Simulation summary

crystal; space group; case; theory; result
HfxZr1−xSe3 (x = 0.35); P2_1/m; random solid solution; HSE06; "band gap to the lowest conduction band at (0.5, 0, −0.5) on the Brillouin zone boundary 1.08 eV; band gap to the lowest conduction band at (0, 0, 0.5) on the Brillouin zone boundary 1.31 eV"
WS1.5Se0.5; P63/mmc; random alloy; HSE06; E_c(K) − E_VBM 1.70 eV
BiSbS3; Pnma; random solid solution; HSE06; "band gap to the lowest conduction band at (0, 0, 0.5) on the Brillouin zone boundary 2.02 eV; energy of the lowest conduction band near the k-point (0, 0.26, 0) above the valence-band top 2.11 eV; energy of the lowest conduction band near the k-point (0.33, 0, 0) above the valence-band top 2.30 eV"
MgWxMo1−xO4 (x = 0.1); P2/c; random solid solution; HSE06; "energy of the lowest conduction band near the k-point (0, 0.34, 0) above the valence-band top 4.08 eV; energy of the lowest conduction band near the k-point (0.5, 0.44, 0) above the valence-band top 4.25 eV; energy of the lowest conduction band near the k-point (0.26, 0.36, −0.25) above the valence-band top 4.25 eV; energy of the lowest conduction band near the k-point (0.4, 0.29, 0.11) above the valence-band top 4.27 eV; E_c(Γ) − E_VBM 4.30 eV"
BaMoxW1−xO4 (x = 0.65); I4_1/a; random solid solution; HSE06; "band gap to the lowest conduction band at (0, 0, 1) on the Brillouin zone boundary 5.74 eV; energy of the lowest conduction band near the k-point (0.38, 0.36, 1) above the valence-band top 5.79 eV; energy of the lowest conduction band near the k-point (0.3, 0.06, 1) above the valence-band top 5.87 eV"